Computed values

Formula & Symmetry & System & Functional & Remark & Result \\
\hline
AlLa$_2$Ge$_3$ & Imm2, orthorhombic & - & r2SCAN meta-GGA & - & energy above hull (E$_{hull}$) 23 meV atom⁻¹; E$_{coh}$ per atom 4.61 eV/atom; DOS(E$_F$) 0.40 per eV per atom; bare electronic specific heat coefficient γ 5.64 mJ/(mol K²); theoretical density 6.04 g/cm³ \\
Sn$_2$GaNiO$_6$ & R3, rhombohedral & - & PBEsol+DMFT & - & Sommerfeld parameter γ 14.90 mJ/(mol K²) \\
Pd$_6$IrTa$_2$ & C2/m, monoclinic & - & r2SCAN meta-GGA & - & energy above hull (E$_{hull}$) 82 meV atom⁻¹; E$_{coh}$ per atom 5.71 eV/atom; DOS(E$_F$) 0.52 per eV per atom; bare electronic specific heat coefficient γ 11.07 mJ/(mol K²); theoretical density 14.42 g/cm³; SOC-corrected formation energy -0.411 eV/atom \\
Zr$_4$YbS$_8$ & R-3m, rhombohedral & - & r2SCAN meta-GGA & - & energy above hull (E$_{hull}$) 0.0 meV atom⁻¹; E$_{coh}$ per atom 5.67 eV/atom; DOS(E$_F$) 0.39 per eV per atom; bare electronic specific heat coefficient γ 11.8 mJ/(mol K²); theoretical density 4.46 g/cm³; SOC-corrected formation energy -1.951 eV/atom \\
Fe$_3$Ba$_3$O$_8$ & Amm2, orthorhombic & - & r²SCAN+U & - & energy above hull (E$_{hull}$) 62 meV atom⁻¹; DOS(E$_F$) 0.06 per eV per atom; bare electronic specific heat coefficient γ 2.0 mJ/(mol K²); theoretical density 5.87 g/cm³ \\
BiYCaSe$_4$ & P2/m, monoclinic & - & r²SCAN+rVV10 & - & vibrational contribution to the entropy at 50 K 37.8 J/(mol K); vibrational contribution to the entropy at 100 K 108.5 J/(mol K); vibrational contribution to the entropy at 200 K 211.4 J/(mol K); vibrational contribution to the entropy at 298 K 277.9 J/(mol K); vibrational contribution to the entropy at 600 K 397.6 J/(mol K); vibrational contribution to the entropy at 1000 K 485.8 J/(mol K) \\
ZnNiBaAs$_2$ & I-4m2, tetragonal & (100)-oriented surface, 6.1-Å-thick slab & PBEsol+DMFT & - & Sommerfeld parameter γ 13.155 mJ/(mol K²) \\
Pd$_8$Te$_2$Se & C2/m, monoclinic & - & r2SCAN meta-GGA & - & energy above hull (E$_{hull}$) 48 meV atom⁻¹; E$_{coh}$ per atom 3.86 eV/atom; DOS(E$_F$) 0.44 per eV per atom; bare electronic specific heat coefficient γ 11.6 mJ/(mol K²); theoretical density 10.49 g/cm³; SOC-corrected formation energy -0.221 eV/atom \\
NiSbTe & P3m1, trigonal & - & PBEsol+DMFT & - & Sommerfeld parameter γ 3.216 mJ/(mol K²) \\
Cs$_2$ZrF$_6$ (cesium hexafluorozirconate) & P-3m1, trigonal & - & r2SCAN meta-GGA & - & heat capacity at 50 K and constant volume 85.5 J/(mol K); heat capacity at 100 K and constant volume 135.9 J/(mol K); heat capacity at 200 K and constant volume 180.0 J/(mol K); heat capacity at 298 K and constant volume 199.8 J/(mol K); heat capacity at 600 K and constant volume 216.9 J/(mol K); heat capacity at 1000 K and constant volume 221.4 J/(mol K) \\
InV$_7$N$_2$ & P4/mmm, tetragonal & - & PBEsol+DMFT & - & Sommerfeld parameter γ 35.34 mJ/(mol K²) \\
Au$_3$Ti & R-3m, rhombohedral & - & PBEsol+DMFT & - & Sommerfeld parameter γ 35.372 mJ/(mol K²) \\
Co2Be & I4/mmm & - & r2SCAN meta-GGA & - & energy above hull (E$_{hull}$) 12 meV atom⁻¹; E$_{coh}$ per atom 4.52 eV/atom; DOS(E$_F$) 0.49 per eV per atom; bare electronic specific heat coefficient γ 3.51 mJ/(mol K²); theoretical density 7.48 g/cm³ \\
TiIrCoSi & F-43m & (110) surface, 8.3 Å film & PBEsol+DMFT & not the ground state & Sommerfeld parameter γ 17.028 mJ/(mol K²) \\
In$_2$Pd$_6$As & P-62m, hexagonal & - & r2SCAN meta-GGA & - & energy above hull (E$_{hull}$) 45 meV atom⁻¹; E$_{coh}$ per atom 4.08 eV/atom; DOS(E$_F$) 0.34 per eV per atom; bare electronic specific heat coefficient γ 7.20 mJ/(mol K²); theoretical density 10.56 g/cm³ \\
Co$_4$Er$_5$Si$_{14}$ & P2$_1$/c, monoclinic & - & r2SCAN meta-GGA & - & energy above hull (E$_{hull}$) 0.0 meV atom⁻¹; DOS(E$_F$) 0.29 per eV per atom; bare electronic specific heat coefficient γ 15.6 mJ/(mol K²); theoretical density 6.70 g/cm³; total magnetization excluding 4f moments 1.34 μB per formula unit \\